PBEsol run on GaBAs2 (R3m) (remark: doubtful: the gap is so narrow that the bands may be inverted) finished: orientationally averaged effective hole mass (harmonic average) = 0.150 m_e